Calculated properties

Within GGA-PBEsol, Hf3Ti3Ru4Ir2 (P4/mmm) is found to have a unit cell volume of 186.6 Å³ and a number of formula units Z of 1.